Simulation summary

Compound  Space group  Method  Result
Y3CuO(010) slab  Cmcm  r2SCAN  surface energy 1.12 J m-2
ordered CdSb0.5As0.5  Pca21  AMSET without the carriers' screening of phonons (r²SCAN's bands fitted to HSE06's, with spin-orbit coupling)  thermoelectric power from AMSET for 10¹⁹ electrons/cm³ at 600 K -340 μV/K; intrinsic electron–polar-phonon scattering rate at 600 K 47.8 per ps; ratio of POP to total scattering rate for electrons in the pristine crystal at T = 600 K 89 %; electron conductivity σ_n at 600 K (10¹⁹ electrons/cm³, AMSET) 203 S/cm
Cr3Ni3C2N2  Cm  PBEsol  average bond length from Cr to its 4 closest atoms 1.983 Å; average bond length from Ni to its 4 closest atoms 2.020 Å
CaLaSi2  Amm2  HSE12  lowest optical-branch frequency at the BZ center (negative for an imaginary mode) 149.1 1/cm
Ca3Mg2In  P4/mmm  r2SCAN  unsigned quadrupole coupling constant (QCC) of In 102 MHz; highest ν_NQR(In) 17.0 MHz
Pt5TlSi  P4/mmm  r2SCAN  average phonon frequency of the Pt atoms 103 1/cm; average phonon frequency of the Tl atoms 97 1/cm; average phonon frequency of the Si atoms 332 1/cm
Fe3Co  Cmmm  r2SCAN  400–700 nm absorption cross section per volume of a sphere in water in the small-particle limit 14 μm²/μm³; 700–1350 nm absorption cross section per volume of a sphere in water in the small-particle limit 5.9 μm²/μm³
Y2RuSi  Amm2  PBEsol  V/N 21.2 Å³/atom